[r²SCAN] V6Fe7 (space group R-3m), dilute Os solute: enthalpy of solution of Os = -0.50 eV, Os solution enthalpy at saturation = 1.07 eV, volume change per Os solute atom = 2.0 Å3